First-principles data

A two-dimensional crystal of PbZnSe2 (P63mc) (layer count 1) was studied in r²SCAN+rVV10, where its cleaving energy equals 0.87 J m⁻².

Within HSE06+D3, a two-dimensional crystal of Hf2PtSe3Te3 (Cm) (2 layers thick) is found to have a cleaving energy of 0.28 J m⁻².